rev-vdW-DF2 run on δ′-LiAl₃ finished: shear modulus (isotropic average) = 42.7 GPa, E (polycrystalline average) = 105 GPa, isotropic Poisson ratio ν = 0.225, elastic stiffness coefficient c11 = 132 GPa, elastic stiffness coefficient c12 = 29.0 GPa, elastic stiffness coefficient c13 = 29.0 GPa
r2SCAN+SOC run on trigonal Sc₂AuGa₃ (space group P3m1) finished: calculated electronic band gap = 0.0 eV
PET-MAD-S 1.6 (machine-learned potential) run on Y4GaN5 (space group Immm) finished: heat of formation = -1.6 eV per atom
r2SCAN+rVV10 run on orthorhombic K₂NaBiSb₂ (space group Ibam) finished: E above hull = 46 meV atom⁻¹, cohesion energy = 2.31 eV per atom, density ρ = 4.18 g/cm^3, ΔE_f with SOC = -0.446 eV per atom
r2SCAN+rVV10 run on monoclinic Ba₃Mg₂As₄ (space group C2/m) finished: mean phonon frequency ⟨ω⟩ for Ba atoms = 83 cm^-1, mean phonon frequency ⟨ω⟩ for Mg atoms = 234 cm^-1, mean phonon frequency ⟨ω⟩ for As atoms = 130 cm^-1
PBEsol run on orthorhombic NbFeB₂ (space group Amm2) finished: heat of formation = -0.5 eV per atom
r2SCAN+U+rVV10 run on monoclinic KCuMnBr₅ (space group C2/c) finished: local magnetic moment on Cu = -0.45 μ_B, local magnetic moment on Mn = 4.45 μ_B
r2SCAN run on hexagonal LiSrP (space group P6̄m2) finished: energy separation ΔE to the next valence band = 0.00 eV
r2SCAN+rVV10 run on non-crystalline indium magnesium silicon oxide (In₀.₅₆Mg₀.₂₄Si₀.₂O₁.₄₈) (remark: a learned potential made the glass) finished: amorphous limit of thermal conductivity (Cahill–Pohl) at 300 K = 0.97 W/m·K, Cahill-Pohl lower limit to the thermal conductivity at high T = 1.1 W/m·K, longitudinal sound velocity v_l = 5.30 km s⁻¹, transverse sound speed c_T = 2.66 km s⁻¹
r2SCAN run on monoclinic NaSbO₂ (sodium metaantimonite) (space group C2/c) finished: mean electronic dielectric constant ε_∞ = 4.080, polarization-averaged long-wavelength refractive index = 2.020
TASK run on monoclinic CaYO₄ (space group Cm) (remark: doubtful: the average over energy may be far from the value at the Fermi level itself, and can even change the other way) finished: D(E) averaged from about 0.4 eV below to about 0.4 eV above E_F = 0.923 states/eV per atom
HSE06 run on Rb2WS4 (space group Pnma), (100) surface, ending in RbS2 over S, half a plane of W and Rb, from the bulk band edges finished: surface ionization energy = 6.2 eV